First-principles data

Compound & Space group & System & Functional & Median mean free path of heat carriers [nm] & Median heat-carrier speed [km s⁻¹] & Median relaxation time τ of the heat carriers [ps] \\
\hline
Rh2O3(II)-type Al2O3 & - & evaluated at temperature T = 300 K & DFT (r2SCAN) & 30 & 5.9 & 4.7 \\
Ga4GeSb2Te & I-42m, tetragonal & evaluated at temperature T = 600 K & r²SCAN+rVV10 & 56 & 2.1 & 22 \\
Y2VO8As & I-4m2, tetragonal & evaluated at temperature T = 600 K & DFT (r2SCAN) & 14 & 3.5 & 3.9 \\
NaC2O2 & P21/c, monoclinic & evaluated at temperature T = 300 K & DFT (r2SCAN) & 6.9 & 2.6 & 2.7 \\